[PBEsol+DMFT] ZrTiAg, (100) film, about 9 Å thick, with Li for the outermost Ag: electronic specific heat coefficient Cel/T = 12.768 mJ/(mol K²)
[r²SCAN] ScPd7As2 (I4/mmm): E above hull = 23 meV per atom, cohesive energy of the solid = 4.45 eV/atom, density of states at the Fermi level = 0.40 per eV per atom, Sommerfeld constant without mass enhancement = 9.5 mJ/(mol K²), ρ = 9.57 g/cm³
[r2SCAN+rVV10] glassy 90.7HfO2-9.3Ta2O5 (mol%) (remark: a learned potential made the glass): phonon entropy at 300 K = 2.44 k_B per atom, zero-point vibrational energy = 68.5 meV per atom
[PBEsol+DMFT at 600 K with a fixed double counting] ZrTiC (R3m), double counting: fixed, bands: pbesol, kelvin: 600: minimum of the magnetic-ion character at the VBM and at the CBM (DMFT, 0 if gapless or if the gap is set by a wide band) = 0.00 %, electronic heat capacity coefficient by DMFT = 4.26 mJ/(mol K²)
[r²SCAN] Mo3As2P (R32): direction-averaged CLTE at 300 K = 6.088 ppm/°C, mode-averaged Grüneisen parameter at T = 300 K = 1.536, heat capacity Cp at 300 K = 136.50 J/(mol K), S(298.15 K) = 150.24 J/(mol K)
[r²SCAN] Ni5ZnB2 (Immm): E above hull = 52 meV per atom, cohesive energy of the solid = 4.87 eV/atom, density of states at the Fermi level = 0.35 per eV per atom, Sommerfeld constant without mass enhancement = 6.48 mJ/(mol K²), ρ = 7.94 g/cm³
[PBEsol+DMFT] RuPb2 (I4/mcm): electronic specific heat coefficient Cel/T = 6.972 mJ/(mol K²)
[PBEsol+DMFT] Sc3Ir2Co (Cmmm), (010) surface, 13.4 Å film: electronic specific heat coefficient Cel/T = 16.926 mJ/(mol K²)
[a learned potential, harmonic, at constant volume, without any electrons' part, on a structure that the potential relaxed and DFT didn't] BaZr5O11 (P2_1/c): harmonic vibrational heat capacity at T = 298 K using a machine-learning force field (MLFF) = 326 J/(mol K)
[r2SCAN+U] Sr2VMoO6 (P4/mmm): E above hull = 24 meV per atom, density of states at the Fermi level = 0.13 per eV per atom, Sommerfeld constant without mass enhancement = 3.1 mJ/(mol K²), ρ = 5.69 g/cm³
[r²SCAN] Fe5Se4 (I4/m): E above hull = 100 meV per atom, cohesive energy of the solid = 3.98 eV/atom, density of states at the Fermi level = 0.38 per eV per atom, Sommerfeld constant without mass enhancement = 8.10 mJ/(mol K²), ρ = 6.44 g/cm³
[PBEsol+DMFT] B2 NiAl, +4.5% shear deformation between [110] and [001]: electronic specific heat coefficient Cel/T = 1.998 mJ/(mol K²)
[r²SCAN] Pt2AlCrO8 (Immm): lattice vibrational entropy at 50 K = 6 J/(mol K), lattice vibrational entropy at 100 K = 30 J/(mol K), lattice vibrational entropy at 200 K = 101 J/(mol K), lattice vibrational entropy at 298 K = 172 J/(mol K), lattice vibrational entropy at 600 K = 342 J/(mol K), lattice vibrational entropy at 1000 K = 485 J/(mol K)
[a learned potential, harmonic, on a structure that the potential relaxed and DFT didn't] Ba6V4SeS15 (R3c): upper-to-lower edge frequency ratio of the lowest phonon band gap (machine-learning potential, 1 if no gap) = 1.07, zero-point energy from a machine-learned potential = 36.7 meV per atom, harmonic lattice entropy at 298 K from ML force field phonons = 900 J/(mol K)
[r²SCAN] Y5Ru3 (C2/m): E above hull = 43 meV per atom, cohesive energy of the solid = 5.22 eV/atom, density of states at the Fermi level = 0.57 per eV per atom, Sommerfeld constant without mass enhancement = 10.80 mJ/(mol K²), ρ = 6.52 g/cm³
[r²SCAN] HfZrBiAs (P-3m1): E above hull = 1 meV per atom, cohesive energy of the solid = 5.15 eV/atom, density of states at the Fermi level = 0.26 per eV per atom, Sommerfeld constant without mass enhancement = 2.44 mJ/(mol K²), ρ = 10.1 g/cm³, energy of formation including the spin-orbit interaction = -0.838 eV/atom
[PBEsol+DMFT] VW3Se8 (Pmm2), (010) in-plane biaxial strain of -0.5%: electronic specific heat coefficient Cel/T = 8.59 mJ/(mol K²)
[r2SCAN, harmonic] 3R-LaCuO2: edge wavenumber ratio ν_high/ν_low for the first gap in the r2SCAN lattice vibration spectrum (1 in the absence of a gap) = 1.37, zero-point energy (r2SCAN) = 49.9 meV per atom, vibrational entropy S_vib at 298 K (r2SCAN) = 110.8 J/(mol K)
[r2SCAN+U] Zn2Fe3CrO8 (R-3m): Cv (T = 50 K) = 27 J/(mol K), Cv (T = 100 K) = 92 J/(mol K), Cv (T = 200 K) = 206 J/(mol K), Cv (T = 298 K) = 266 J/(mol K), Cv (T = 600 K) = 325 J/(mol K), Cv (T = 1000 K) = 340 J/(mol K)
[r2SCAN+rVV10] glassy 60.1SnO2-23.1In2O3-16.8Ga2O3 (mol%) (remark: a learned potential made the glass): phonon entropy at 300 K = 2.44 k_B per atom, zero-point vibrational energy = 66.7 meV per atom
[PBEsol+DMFT] Ni3Pt4In (Pmmm): electronic specific heat coefficient Cel/T = 58.608 mJ/(mol K²)
[r²SCAN] ScMn6In6 (Immm): E above hull = 21 meV per atom, cohesive energy of the solid = 3.03 eV/atom, density of states at the Fermi level = 0.52 per eV per atom, Sommerfeld constant without mass enhancement = 16.0 mJ/(mol K²), ρ = 6.99 g/cm³
[r²SCAN] Mg3HfFe8 (R3m): E above hull = 123 meV per atom, cohesive energy of the solid = 4.01 eV/atom, density of states at the Fermi level = 0.75 per eV per atom, Sommerfeld constant without mass enhancement = 21.2 mJ/(mol K²), ρ = 6.73 g/cm³, energy of formation including the spin-orbit interaction = 0.055 eV/atom
[r2SCAN+rVV10] La2Y2S3 (C2/m): E above hull = 47 meV per atom, cohesive energy of the solid = 5.79 eV/atom, density of states at the Fermi level = 0.54 per eV per atom, Sommerfeld constant without mass enhancement = 8.96 mJ/(mol K²), ρ = 5.06 g/cm³
[r²SCAN] Ta4SiC2As (P-6m2): E above hull = 49 meV per atom, cohesive energy of the solid = 7.44 eV/atom, density of states at the Fermi level = 0.23 per eV per atom, Sommerfeld constant without mass enhancement = 4.32 mJ/(mol K²), ρ = 12.64 g/cm³, energy of formation including the spin-orbit interaction = -0.611 eV/atom
[r2SCAN+rVV10] glassy Al0.36Si0.34Y0.3O1.409N0.174 (remark: a learned potential made the glass): phonon entropy at 300 K = 1.88 k_B per atom, zero-point vibrational energy = 87.8 meV per atom
[r²SCAN] Pd12Cu6Al (R-3): E above hull = 33 meV per atom, cohesive energy of the solid = 4.20 eV/atom, density of states at the Fermi level = 0.63 per eV per atom, Sommerfeld constant without mass enhancement = 28.3 mJ/(mol K²), ρ = 10.64 g/cm³
[PBEsol+DMFT] CuAsSe4 (C2/m): electronic specific heat coefficient Cel/T = 7.008 mJ/(mol K²)
[r2SCAN+rVV10] InAlSe3 (Cmc2_1): lattice vibrational entropy at 50 K = 26.5 J/(mol K), lattice vibrational entropy at 100 K = 69.0 J/(mol K), lattice vibrational entropy at 200 K = 135.0 J/(mol K), lattice vibrational entropy at 298 K = 180.0 J/(mol K), lattice vibrational entropy at 600 K = 264.0 J/(mol K), lattice vibrational entropy at 1000 K = 327.0 J/(mol K)
[r²SCAN] Sr3Pd8Pt (R-3m): E above hull = 0.0 meV per atom, cohesive energy of the solid = 4.24 eV/atom, density of states at the Fermi level = 0.73 per eV per atom, Sommerfeld constant without mass enhancement = 20.5 mJ/(mol K²), ρ = 9.39 g/cm³, energy of formation including the spin-orbit interaction = -0.572 eV/atom
[r²SCAN] FeSi2 (Cmce): lattice vibrational entropy at 50 K = 0.6 J/(mol K), lattice vibrational entropy at 100 K = 6.6 J/(mol K), lattice vibrational entropy at 200 K = 28.8 J/(mol K), lattice vibrational entropy at 298 K = 50.1 J/(mol K), lattice vibrational entropy at 600 K = 96.3 J/(mol K), lattice vibrational entropy at 1000 K = 133.2 J/(mol K) [measured: standard entropy 13.3 cal/(mol K) (β-lebeauite, 298 K)]
[r²SCAN] LaMg5Ag4 (P4/mmm): E above hull = 44 meV per atom, cohesive energy of the solid = 2.58 eV/atom, density of states at the Fermi level = 0.49 per eV per atom, Sommerfeld constant without mass enhancement = 11.6 mJ/(mol K²), ρ = 5.63 g/cm³